Computed values

| Formula | Space group | Case | Method | Result |
|---|---|---|---|---|
| FeSbO4 | I41md | -1.2% biaxial strain in the (001) plane | r2SCAN+rVV10 | total magnetic moment per atom 0.0 μB per atom |
| trigonal Se3 Sn1 Te1 Zn3 | P3m1 | - | GGA-PBEsol | hole conductivity effective mass (directional harmonic mean) 0.251 m₀ |
| cubic Fe3 Mo1 O12 Sr4 | Im-3m | - | r2SCAN+U | total magnetic moment per atom 0.0 μB per atom |
| monoclinic Fr2 Mg2 Po3 | C2/m | - | r2SCAN+rVV10 shifted to the HSE06 gap | calculated blueshift of the absorption onset from the bandgap 0.71 eV; lowest photon energy with direct absorption coefficient α_dir ≥ 10 μm⁻¹ 3.03 eV; linear absorption coefficient (direct transitions, 589 nm) 1.3 per μm; theoretical maximum power conversion efficiency of a 0.5 μm thick solar cell from direct absorption 19.6 % |
| trigonal Cl6 K1 Pm1 Sr1 | P-31c | - | r2SCAN+rVV10 | electric field gradient (EFG) Vzz at potassium nuclei 0.59 ×10²¹ V/m²; K quadrupolar asymmetry parameter ηQ 0.00; absolute value of the nuclear quadrupole coupling constant of potassium 0.854 MHz; highest pure quadrupole resonance frequency of potassium 0.427 MHz; electric field gradient (EFG) Vzz at strontium nuclei 2.30 ×10²¹ V/m²; Sr quadrupolar asymmetry parameter ηQ 0.00 |
| tetragonal La1 Sc4 | I4/m | - | r²SCAN | slope of ln(magnetic moment) vs. ln(volume) 1.89; bulk modulus of elasticity 44.8 GPa |
| trigonal F6 Li2 Sn1 | P-31m | - | r2SCAN+SOC | spin splitting of the valence band 0.00 meV; linear-in-k valence-band spin-splitting parameter 0.00 eV Å; conduction band spin-splitting energy 0.00 meV; k-linear conduction-band spin-splitting coefficient 0.00 eV Å |
| orthorhombic perovskite CaHfO₃ | - | T = 300 K | r²SCAN | cubic anharmonic force as a percentage of the harmonic force at classical thermal displacements 14; percent of heat-carrying phonon scattering due to four-phonon processes 11; coherence contribution to lattice thermal conductivity in percent 10 |
| FeCo2Ir9 | P4/mmm | - | r²SCAN | ρλ product along the least favorable axis 13.1 ×10⁻¹⁶ Ω m² |
| triclinic C₇H₉N₂NaO₆ | P-1 | - | r2SCAN+rVV10 | electron effective mass at 4° from the a axis 20 m₀ |
| orthorhombic Co4 Rh1 Ta3 | Cmmm | - | r²SCAN | mean density of states in a window of roughly ±0.4 eV centred on EF 0.914 states/eV per atom; largest normal-mode wavenumber at the simulation cell's Brillouin-zone center 261.5 cm^-1 |
| tetragonal Fe1 Mn2 N3(001) surface | I4/mmm | - | r²SCAN | work function 4.2 eV |